DFT results

Crystal & Symmetry & Functional & Result \\
\hline
gold indium germanide Au4InGe & P-6m2, hexagonal & PET-MAD-S 1.6 (machine-learned potential) & conventional cell volume (Z = 1) 111.9 Å³; volume per atom 18.65 Å³ \\
Mg2Pb5Se2Te5 & R3m & DFT-PBEsol & unit-cell volume (hexagonal axes) 1617 Å³; number of atoms in the cell 42 \\
molybdenum selenide MoSe2 & Pa-3, cubic & MACE-MPA-0 (machine-learned potential) & conventional cell volume 235.1 Å³; number of formula units Z 4 \\
1T-TiSe2 & P-3m1 & vdW-DF-C09 & volume of the unit cell 62.86 Å³; number of atoms in the cell 3; volume per atom 20.95 Å³ \\